crystal  space group  system  functional  volume [Å³ per atom]
CuIn0.1Sc0.9O2  R-3m, No. 166  random mixed crystal  r²SCAN  12.8
Y2ScHf3Ir6  Immm, No. 71  -  GGA-PBEsol  17.6